First-principles data

r²SCAN gives cubic Cs4F12KZn3 (space group #229) a cell volume V (40 atoms) of 664.8 Å³.